crystal & space group & theory & remark & result \\
\hline
monoclinic SnTa2O6 & P21/m & r²SCAN & - & net magnetic moment 0.00 μB/formula unit \\
hexagonal NaMoRe2O6 & P63/mcm & r²SCAN & - & magnetic moment 0.00 μB per formula unit \\
brucite Mg(OH)2 & P-3m1 & r²SCAN+rVV10 & - & total magnetic moment 0.00 μB per formula unit \\
monoclinic ZrVS4 & Pc & PBEsol & another spin order may be lower & net moment per formula unit 1.00 μB \\
Ti6Ni7Ga16 & Fm-3m & r²SCAN & - & total magnetic moment 0.00 μB per formula unit \\
tetragonal Fe11Co5 & P4/mmm & r²SCAN & - & net moment 38.78 μB/formula unit \\
SrLaIr & F-43m & PBE & - & M_tot per f.u. 0.00 Bohr magnetons \\
orthorhombic TiSn3Sb5 & Cmmm & r²SCAN+rVV10 & - & total magnetic moment per formula unit 0.00 μB \\